Formula & Symmetry & Theory & Volume of the unit cell [Å³] & Number of formula units Z \\
\hline
orthorhombic NiIrMo2 & Pmm2 & OFR2 & 55.31 & 1 \\